DFT results

calcite-type aluminium orthoborate (#167)
functional: DFT (r2SCAN)
vibrational free energy (50 K): 115 meV/atom
vibrational free energy (100 K): 114 meV/atom
vibrational free energy (200 K): 112 meV/atom
vibrational free energy (298 K): 105 meV/atom
vibrational free energy (600 K): 56 meV/atom
vibrational free energy (1000 K): -56 meV/atom